Computed values

[DFT (r2SCAN)] SrPa₄O₁₀ (space group I4/mmm, tetragonal): magnetisation = 0.11 T, spin polarisation at Fermi level = 78 %
[DFT (r2SCAN)] Ta₃Cr₃N (space group Fd3̄m, cubic): magnetisation = 0.094 T, spin polarisation at Fermi level = 54 %
[DFT (r2SCAN)] Sc₃Zn₂Al₃ (space group Cmcm, orthorhombic): magnetisation = 0.060 T, spin polarisation at Fermi level = 27 %
[DFT (r2SCAN)] antiperovskite Mn₃ZnN (remark: the magnetic order is undecided): magnetisation = 0.00 T, size of the spin polarisation at Fermi level = 0.00 %, lead of parallel spins over the best other order = -1 meV per magnetic atom
[DFT (r2SCAN)] Y₆NiRh (space group Pmc2₁, orthorhombic): magnetisation = 0.057 T, spin polarisation at Fermi level = 18 %
[DFT (r2SCAN)] Zr3Au2 (space group P4/mmm): magnetisation = 0.034 T, spin polarisation at Fermi level = 7 %
[r2SCAN+rVV10] C₁₂H₁₆Cl₂CuN₈ (space group C2/c, monoclinic): magnetisation = 0.030 T
[r2SCAN+rVV10] Rb₂AgPa₂Se₆ (space group C2/m, monoclinic): magnetisation = 0.033 T